1. IrNbSi (Pnma, #62): HSE06+SOC Seebeck coefficient along c at zero doping and T = 300 K 8 μV K⁻¹, Seebeck coefficient along c at zero doping and T = 600 K 11 μV K⁻¹, Seebeck coefficient along c at zero doping and T = 900 K 13 μV K⁻¹